Calculated properties

r2SCAN+rVV10 predicts that monoclinic Au3Cs6Br2Cl (C2/m, no. 12) has a formation energy per atom of -1.2 eV per atom. As measured, Cu4Cl2(OH)6 (atacamite, Pnma) has a formation enthalpy of -396.2 kcal/mol. r2SCAN+rVV10 predicts that Cu2(OH)3Cl (P21/m) has a formation energy per atom of -0.9 eV per atom. r2SCAN+D3(BJ)-ATM gives LuZn3InO6 (R3m) (remark: doubtful: it includes the strain energy of another functional's geometry) a formation energy per atom of -2.1 eV per atom. BEEF-vdW predicts that triclinic Al2MnS2Se2 (P1, no. 1) has a formation energy per atom of -0.9 eV per atom. r²SCAN predicts that orthorhombic Ta2NpN5 (Cmcm, no. 63) has a formation energy per atom of -1.3 eV per atom. r2SCAN+rVV10 gives rhombohedral MgGe4Se5 (R-3m, no. 166) a formation energy per atom of -0.4 eV per atom. r²SCAN gives monoclinic UZnKN3 (P2_1/m, no. 11) a formation energy per atom of -0.8 eV per atom. r²SCAN predicts that rhombohedral Ni9ZrHf2 (R-3m, no. 166) has a formation energy per atom of -0.5 eV per atom. MACE-MPA-0 (machine-learned potential) predicts that BaYLiSe3 (P21/m) has a formation energy per atom of -1.8 eV per atom. HSE06 gives trigonal AlIn2P2As (P3m1, no. 156) a formation energy per atom of -0.4 eV per atom. HSE06+D3 predicts that orthorhombic CdHgTe2 (Pbam, no. 55) has a formation energy per atom of -0.3 eV per atom. r²SCAN gives trigonal V2ZrSrO8 (P-3m1, no. 164) a formation energy per atom of -3.0 eV per atom. r²SCAN predicts that a random solid solution of Ta0.5Zr1.5Si (I4/mcm, no. 140) has a formation energy per atom of -0.8 eV per atom. Experiment gives Na2O2 (P-62m) a formation enthalpy of -510.9 kJ/mol, or -1.324 eV/atom (298 K). SevenNet-l3i5 (machine-learned potential) gives hexagonal NaO (P6_3/mmc, no. 194) a formation energy per atom of -1.1 eV per atom. r²SCAN predicts that monoclinic Ni2ZrY (P2_1/m, no. 11) has a formation energy per atom of -0.4 eV per atom. PET-OMat-S (machine-learned potential) gives hexagonal Au3Nb4 (P6/mmm, no. 191) a formation energy per atom of 0.1 eV per atom. HSE06 predicts that triclinic TiZr3Pb4O12 (P1, no. 1) has a formation energy per atom of -2.5 eV per atom. PBEsol gives HfTiPd2Cu2Al2 (P-4m2) a formation energy per atom of -0.6 eV per atom. r²SCAN gives cubic IrRhAs (F-43m, no. 216) a formation energy per atom of -0.3 eV per atom. r2SCAN+U gives Cu2InCrO4 (P-3m1) a formation energy per atom of -1.5 eV per atom. r²SCAN predicts that monoclinic MgCaGe2O6 (C2/c, no. 15) has a formation energy per atom of -2.5 eV per atom. r²SCAN predicts that cubic Hf3Si (Pm-3m, no. 221) has a formation energy per atom of -0.3 eV per atom. r2SCAN+rVV10 predicts that tetragonal NbRb4O4 (I-4, no. 82) has a formation energy per atom of -2.0 eV per atom. r²SCAN gives hexagonal IrCa2O4 (P-62m, no. 189) a formation energy per atom of -2.2 eV per atom.